HSE06 run on cubic TiZn₄Zr (F-43m, No. 216), neutral missing Zn atom, supercell size: 24 atoms (remark: doubtful) finished: total spin magnetic moment of the cell = 10.82 μ_B
r²SCAN run on stannite-type copper cobalt tin selenide finished: √⟨u²⟩ per Cartesian component for Cu at 0 K = 0.053 Å, √⟨u²⟩ per Cartesian component for Co at 0 K = 0.047 Å, √⟨u²⟩ per Cartesian component for Sn at 0 K = 0.039 Å, √⟨u²⟩ per Cartesian component for Se at 0 K = 0.043 Å
r²SCAN+rVV10 run on MgSb2Te4 (R-3m) finished: electron DOS effective mass = 0.60 mₑ, effective conduction band density of states (300 K) = 1.2e+19 cm^-3, energy difference between the first and second conduction bands = 0.30 eV, mh* = 0.44 mₑ, valence band DOS mass = 0.42 mₑ, effective density of states in the valence band at 300 K = 6.7e+18 cm^-3
r²SCAN run on Li3Au3In2 (R3m) finished: orbital-resolved DOS at EF for Au 5d (eV⁻¹ per Au atom) = 0.083, orbital-resolved DOS at EF for In 5s (eV⁻¹ per In atom) = 0.090, orbital-resolved DOS at EF for In 5p (eV⁻¹ per In atom) = 0.59
r²SCAN+U run on triclinic NiO₂Te (P1, No. 1) finished: hole effective mass at 7° from [1−11] = 1.6 mₑ, hole effective mass at 14° from [110] = 1.6 mₑ, hole effective mass at 13° from [1−1−1] = 6.6 mₑ
r²SCAN with HSE06 band edges run on roterbärite (BiCuPdSe₃), Sn-for-Bi substitution, at the defect's most favorable μ limit finished: formation energy E_f of the defect with charge 0 for a Fermi level at the top of the valence band = 1.01 eV, formation energy E_f of the defect with charge -1 for a Fermi level at the top of the valence band = 1.02 eV
SCAN run on hexagonal RhTe₂Ti₆ (P-62m, No. 189) finished: volume = 18 Å³/atom
r²SCAN + SOC run on hexagonal BaSb (P-62m, No. 189) finished: VB spin splitting = 0.00 meV, spin splitting ΔCB = 0.00 meV
r²SCAN run on orthorhombic BaIn₂Pt(112) surface (Cmcm, No. 63) finished: E_vac − EF = 3.2 eV
r²SCAN run on YFe4Ga8 (I4/mmm) finished: number of electrons in occupied 4d states per Y atom = 2.3, occupied Y 4d band centre relative to EF = -2.76 eV, number of electrons in occupied 3d states per Fe atom = 6.8, occupied Fe 3d band centre relative to EF = -2.38 eV, number of electrons in occupied 4s states per Ga atom = 1.1, occupied Ga 4s band centre relative to EF = -6.91 eV
r²SCAN run on tetragonal Ag₅InZn (P4/mmm, No. 123) finished: interband imaginary permittivity ε″ at 0.5 eV = 74, interband imaginary permittivity ε″ at 0.75 eV = 26, interband imaginary permittivity ε″ at 1 eV = 13, interband imaginary permittivity ε″ at 1.25 eV = 5.9, interband imaginary permittivity ε″ at 1.5 eV = 3.6, interband imaginary permittivity ε″ at 2 eV = 3.6
LDA run on tetragonal Ca₂F₂Fe₂OS₂ (I4/mmm, No. 139) finished: net spin moment = 0.7 μ_B/atom
HSE06 run on cubic CuMoPdPt (F-43m, No. 216) finished: lowest zone-centre optic mode frequency (negative when imaginary) = 110.2 cm^-1
r²SCAN run on monoclinic zirconium(IV) oxide finished: hole Fröhlich mass = 3.2 mₑ, Fröhlich-model mass m* of conduction electrons = 2.2 mₑ
r²SCAN run on monoclinic AgBa₂Zn₃ (Cm, No. 8) finished: mean Bader charge on barium atoms = 1.13 e, mean Bader charge on silver atoms = -0.78 e, mean Bader charge on zinc atoms = -0.49 e
r²SCAN+rVV10 run on trigonal Se₂Ta₂Te₄W (P3m1, No. 156) finished: number of electrons in occupied 5p states per Te atom = 4.2, occupied Te 5p band centre relative to EF = -2.87 eV, number of electrons in occupied 4p states per Se atom = 4.3, occupied Se 4p band centre relative to EF = -3.91 eV
r²SCAN+rVV10 run on orthorhombic Ba₆OP₃ (Cmc2₁, No. 36) finished: ΔEf = -1.5 eV per atom
GGA-PBEsol run on orthorhombic Ag₂Au₃In₅Ni₂ (Imm2, No. 44) (remark: doubtful: the cell and its end members may not have kept one structure) finished: energy of mixing ΔE_mix (reference states: NiAu₄Ag and NiIn₄Ag, both in space group P4/mmm) = -70.15 meV atom⁻¹
r²SCAN run on monoclinic La₂Na₂O₆Pt (C2, No. 5) finished: mean Bader atomic volume of sodium = 8.1 Å³, mean Bader atomic volume of lanthanum = 18.2 Å³, mean Bader atomic volume of platinum = 12.1 Å³, mean Bader atomic volume of oxygen = 14.0 Å³
HSE06 run on tungstenite (tungsten(IV) sulfide) (P6₃/mmc, No. 194), C-for-S substitution paired with a Nb-for-W substitution (remark: shallow levels aren't counted) finished: most positive stable net charge = -1 e, lower limit of the stable charge-state range = -2 e
r²SCAN run on HfCuGe2 (P4/nmm) finished: root-mean-square displacement of hafnium along the c axis at 298 K = 0.064 Å, r.m.s. amplitude of thermal vibration of Hf transverse to the c-axis at T = 298 K = 0.064 Å, root-mean-square displacement of copper along the c axis at 298 K = 0.085 Å, r.m.s. amplitude of thermal vibration of Cu transverse to the c-axis at T = 298 K = 0.081 Å, root-mean-square displacement of germanium along the c axis at 298 K = 0.081 Å, r.m.s. amplitude of thermal vibration of Ge transverse to the c-axis at T = 298 K = 0.070 Å
r²SCAN run on orthorhombic BiCa₂Sb₂ (Immm, No. 71) finished: lowest zone-centre optic mode frequency (negative when imaginary) = 55.81 cm^-1
r²SCAN+rVV10 run on ThIr₅ (10-10) (P6/mmm) deposited on Si₃Ge (210) (P-4m2) [diamond structure (310)] finished: smallest cross-interface atomic separation = 2.31 Å, interface dipole Δ = 0.71 eV
r²SCAN+rVV10 run on triclinic Ag₂AuBaBr₈ (P-1, No. 2) finished: volume = 31 Å³/atom